Computed values

compound & symmetry & method & result \\
\hline
TlGaTe$_2$ & I4/mcm & BEEF-vdW & unit cell volume (Z = 4) 538.6 Å³; volume per atom 33.66 Å³ \\
P2SeSBr4 & P1 & r²SCAN+D4 & cell volume V (8 atoms) 261.5 Å³ \\
Cs$_2$Pd$_3$Bi & R$\bar{3}$m & r²SCAN & cell volume (hexagonal axes) 471.8 Å³; number of atoms in the cell 18 \\
Ti$_2$Co & I4/mmm & r²SCAN+rVV10 & cell volume V 85.97 Å³; number of formula units Z 2; volume per atom 14.33 Å³ \\
Sr$_2$Si$_5$N$_8$ & Pmn2$_1$ & r²SCAN & volume of the conventional unit cell 363.9 Å³; number of formula units Z 2 \\
Ca$_5$PdCu$_4$ & P4/mmm & PET-OMAD-S (machine-learned potential) & cell volume 212.8 Å³; number of formula units Z 1; volume per atom 21.28 Å³ \\
TaTiWSi$_6$ & Fmm2 & r²SCAN & cell volume 502.9 Å³; number of formula units Z 4 \\
Sr$_4$Pt & P2/m & r²SCAN+SOC & unit-cell volume (Z = 1) 231.5 Å³; volume per atom 46.29 Å³ \\